First-principles data

hybrid DFT (HSE06) run on K2ThSb2O6 (space group P-3m1, No. 164) finished: calculated least direct gap = 4.68 eV, calculated band gap with spin-orbit coupling = 4.39 eV, calculated least direct gap with spin-orbit coupling = 4.58 eV